Calculated properties

Task: estimate the r2SCAN result for orthorhombic Nd2Ru5B4 in Fmmm, no. 69 (remark: 4f levels left out).
Answer: computed band gap 0.0 eV

Q: What does r2SCAN+U+rVV10 shifted to the HSE06 gap give for monoclinic Tl2Fe(SeO3)2 in C2/m, no. 12?
A: The refractive index at 589 nm (at 7° from c) is 2.23, the refractive index at 589 nm (nearly perpendicular to the bc plane) is 2.36 and the refractive index at 589 nm (along b) is 2.43.